Calculated properties

compound  space group  theory  highest directional κ<sub>L</sub> at 300 K (r2SCAN) [W m⁻¹ K⁻¹]
dicalcium aluminate  Ima2, orthorhombic  r2SCAN  6.22